Computed values

| Formula | Space group | Method | Formation energy per atom [eV per atom] |
|---|---|---|---|
| Ba4IrAu | C2/c | r2SCAN+rVV10 | -0.34 |